DFT results

NiPd2Al3 [Cmmm], (010) surface; learned potential, on a structure that it relaxed and DFT didn't; adsorption energy of C by a learned potential, which relaxed the structure: 3.65 eV; adsorption energy of CH3 by a learned potential, which relaxed the structure: 0.91 eV; adsorption energy of C less that of CH3 by a learned potential, which relaxed the structure: 2.74 eV